Calculated properties

orthorhombic La8InGa2 [Immm] was studied in r2SCAN meta-GGA, where its volume of the unit cell equals 688.6 Å³ and its number of formula units Z equals 2. orthorhombic Li2AuP [Cmcm] was studied in PBE+D3(BJ), where its volume of the unit cell (Z = 4) equals 249.5 Å³. orthorhombic BaSrTiZrO6 [Pmmm] was studied in r2SCAN meta-GGA, where its volume of the unit cell (10 atoms) equals 134.3 Å³. rock-salt europium(II) telluride was studied in optB86b-vdW, where its volume of the unit cell (Z = 4) equals 269.0 Å³. RbKSc2As2O [I4mm] was studied in DFT (PBEsol), where its volume of the unit cell (Z = 2) equals 327.1 Å³. Within MACE-MPA-0 (machine-learned potential), trigonal In3AsSb2 [P3m1] is found to have a volume of the unit cell of 203.8 Å³ and a number of atoms in the cell of 6. Within DFT-LDA, HfCoCuAl [Pmm2] is found to have a volume of the unit cell of 54.44 Å³ and a number of atoms in the cell of 4. tetragonal CeRu2P2 [I4/mmm] was studied in r2SCAN meta-GGA, where its volume of the unit cell (Z = 2) equals 161.6 Å³. SrRhPdO6 [P312] was studied in DFT (PBEsol), where its volume of the unit cell equals 122.8 Å³ and its number of atoms in the cell equals 9. Cr3WTi2C6 [C2/m] was studied in DFT (PBEsol), where its volume of the unit cell (Z = 2) equals 218.1 Å³. rhombohedral Y2Co3Ga [R-3m] was studied in r2SCAN meta-GGA, where its volume of the unit cell (hexagonal axes, Z = 3) equals 299.7 Å³. Within HSE06+D3, monoclinic Rb2SeS4 [C2] is found to have a volume of the unit cell (56 atoms) of 1716 Å³. NiCu3Mg2 [P-3m1] was studied in OFR2, where its volume of the unit cell (6 atoms) equals 80.96 Å³. Within HSE06 hybrid DFT, orthorhombic HgZnCd2Te4 [Pmm2] is found to have a volume of the unit cell (8 atoms) of 269.2 Å³. triclinic AlPS2Se2 [P1] was studied in HSE06 hybrid DFT, where its volume of the unit cell equals 150.9 Å³, its number of atoms in the cell equals 6 and its volume per atom equals 25.15 Å³. Within revPBE+D3(BJ)+SOC, cubic lithium arsenide (Li3As) [Fm-3m] is found to have a volume of the unit cell (16 atoms) of 198.3 Å³.